formula	space group	case	functional	Sommerfeld parameter γ [mJ/(mol K²)]
YLaRu2Sn2	P4mm	-	PBEsol+DMFT	11.172
tetragonal GaCu₂AuS₄	I-42m	(001) biaxial strain, ε = -1%	PBEsol+DMFT	17.408